DFT results

r2SCAN predicts that Sc<sub>4</sub>TiCo<sub>5</sub> in P4/mmm, #123 has a stiffness coefficient c<sub>11</sub> of 216 GPa, a stiffness coefficient c<sub>12</sub> of 57.0 GPa, a stiffness coefficient c<sub>13</sub> of 59.6 GPa, a stiffness coefficient c<sub>33</sub> of 213 GPa, a stiffness coefficient c<sub>44</sub> of 66.5 GPa and a stiffness coefficient c<sub>66</sub> of 65.9 GPa.
HSE06 + SOC predicts that conduction-band electrons in MgPdPt<sub>2</sub>O<sub>6</sub> in Cmmm, #65 has a peak relaxation-time-normalized power factor at room temperature of 11 ×10¹⁰ W/(m K² s), a peak relaxation-time-normalized power factor at 600 K of 33 ×10¹⁰ W/(m K² s) and a peak relaxation-time-normalized power factor at 900 K of 50 ×10¹⁰ W/(m K² s).